Computed values

Q: What does vdW-DF3-opt1 give for SnAs [P63/mmc]?
A: The volume of the conventional unit cell (4 atoms) is 95.44 Å³.

Q: What does DFT-r2SCAN give for Ga3PO7 [R3m]?
A: The volume of the conventional unit cell (hexagonal axes, 33 atoms) is 364.6 Å³.

Q: What does MS2 give for TaCo [No. 221] (remark: not the ground state)?
A: The volume of the conventional unit cell (2 atoms) is 28.51 Å³.

Task: estimate the r2SCAN+rVV10 result for PbBiFeMoO6F [Cc].
Answer: volume of the conventional unit cell 610.7 Å³, number of atoms in the cell 44 and volume per atom 13.88 Å³

Q: What does DFT-r2SCAN give for Sc2Co21B6 [Fm-3m]?
A: The volume of the conventional unit cell is 1166 Å³, the number of formula units Z is 4 and the volume per atom is 10.05 Å³.

Task: estimate the DFT-HSE06 result for Li2SiO3 [No. 36].
Answer: volume of the conventional unit cell (24 atoms) 235.4 Å³ and volume per atom 9.810 Å³

Q: What does DFT-PBEsol give for RuCo2Si3 [P4/mmm]?
A: The volume of the conventional unit cell (6 atoms) is 66.54 Å³.

Task: estimate the PET-MAD-S 1.6 (machine-learned potential) result for AgAlSeTe [No. 24].
Answer: volume of the conventional unit cell (Z = 4) 441.0 Å³ and volume per atom 27.56 Å³